| Compound | Space group | Case | Functional | Remark | Result |
|---|---|---|---|---|---|
| DyOF | R-3m | O on F's site | HSE06 | 4f levels left out | transition level above valence band (+2/+1) 0.44 eV; transition level below conduction band (+2/+1) 6.22 eV; transition level above valence band (+1/-1) 1.52 eV; transition level below conduction band (+1/-1) 5.14 eV |
| monoclinic SrGa₂As₂ | P2/m, monoclinic | Ge substituting for As, site 2m at 0.45 0 0.25 | HSE06 | - | transition level above valence band (0/-1) 0.01 eV; transition level below conduction band (0/-1) 0.81 eV |
| GaAl2As3 | Cc | Si on Ga's site | HSE06 | - | transition level above valence band (+1/0) 2.04 eV; transition level below conduction band (+1/0) 0.04 eV; transition level above valence band (0/-1) 2.05 eV; transition level below conduction band (0/-1) 0.03 eV |
| InAlP2 | P-4m2 | P vacancy | HSE06 | - | transition level above valence band (-1/-2) 2.22 eV; transition level below conduction band (-1/-2) 0.05 eV |
| orthorhombic BiSbSe₃ | Pnma, orthorhombic | Sn substituting for Bi | r2SCAN+rVV10 with HSE06 band edges | further charges may be stable | transition level above valence band (+1/-1) 0.49 eV; transition level below conduction band (+1/-1) 0.85 eV |
| orthorhombic In₂AlN₃ | Cmc2₁, orthorhombic | Al monovacancy | r2SCAN with HSE06 band edges | further charges may be stable | transition level above valence band (-1/-2) 2.05 eV; transition level below conduction band (-1/-2) 0.01 eV |
| Tb3ONSe2 | C2/m | C on N's site | r2SCAN with HSE06 band edges | 4f levels left out | transition level above valence band (0/-1) 1.56 eV; transition level below conduction band (0/-1) 1.38 eV |
| tetragonal CuAlTe₂ | I4̄2d, tetragonal | Si substituting for Al | r2SCAN+rVV10 with HSE06 band edges | - | transition level above valence band (+1/0) 1.23 eV; transition level below conduction band (+1/0) 1.03 eV; transition level above valence band (0/-1) 1.26 eV; transition level below conduction band (0/-1) 1.00 eV |
| LaAlO glass (atomic ratio La:Al:O = 20:20:60) | - | P substituting for O, mean over sites | HSE06 | this method failed its lab check; a learned potential made the glass | transition level above valence band (+1/0) 3.54 eV; transition level below conduction band (+1/0) 1.73 eV; transition level above valence band (0/-1) 2.54 eV; transition level below conduction band (0/-1) 2.72 eV; transition level above valence band (+1/-1) 3.04 eV; transition level below conduction band (+1/-1) 2.22 eV |
| yttrium gallium garnet (Y₃Ga₅O₁₂) | - | Zr substituting for Y | r2SCAN with HSE06 band edges | further charges may be stable | transition level above valence band (+1/0) 4.49 eV; transition level below conduction band (+1/0) 0.86 eV |
| monoclinic SrGa₂Ge₂O₈ | P2₁/c, monoclinic | Ge monovacancy, site 4e at 0.44 0.7 0.06 | r2SCAN with HSE06 band edges | further charges may be stable | transition level above valence band (+3/+2) 0.92 eV; transition level below conduction band (+3/+2) 4.22 eV; transition level above valence band (+2/+1) 0.96 eV; transition level below conduction band (+2/+1) 4.18 eV; transition level above valence band (+1/0) 1.94 eV; transition level below conduction band (+1/0) 3.21 eV |
| α-GaF₃ | - | F monovacancy | DD-RSH-CAM | - | transition level above valence band (+1/-1) 9.38 eV; transition level below conduction band (+1/-1) 2.70 eV |
| cubic Sr₃BiN | Pm3̄m, cubic | Bi monovacancy | r2SCAN+rVV10 with HSE06 band edges | further charges may be stable | transition level above valence band (+2/+1) 0.18 eV; transition level below conduction band (+2/+1) 0.74 eV; transition level above valence band (+1/0) 0.92 eV; transition level below conduction band (+1/0) 0.01 eV |
| 3C-GaP | - | complex formed by Zn substituting for Ga and a Ga monovacancy | r2SCAN | Zn_Ga–v_Ga(0) can rearrange into a lower defect; the host may rearrange around Zn_Ga–v_Ga(0); Zn_Ga–v_Ga(-1) can rearrange into a lower defect; the host may rearrange around Zn_Ga–v_Ga(-1); Zn_Ga–v_Ga can rearrange into a lower defect | transition level above valence band (0/-1) 0.33 eV |
| trigonal Bi₂Mg₄O₉ | P3̄c1, trigonal | interstitial Bi | DD-RSH-CAM | further charges may be stable | transition level above valence band (+2/+1) 3.34 eV; transition level below conduction band (+2/+1) 0.66 eV; transition level above valence band (+1/0) 3.96 eV; transition level below conduction band (+1/0) 0.04 eV |
| AgAl3As2Te2 | P-4m2 | O on As's site | HSE06 | - | transition level above valence band (+1/-1) 0.50 eV; transition level below conduction band (+1/-1) 1.04 eV |